Computed values

tetragonal V2AcGdO8 (space group I-4m2, tetragonal) by r²SCAN -> magnitude of the spin contribution to the gadolinium magnetic moment in the presence of SOC 6.88 μB, net spin magnetic moment including spin–orbit interaction 6.97 μB per formula unit
orthorhombic AgYbSe2 (space group P212121, orthorhombic) by r2SCAN+rVV10 -> magnitude of the spin contribution to the ytterbium magnetic moment in the presence of SOC 0.49 μB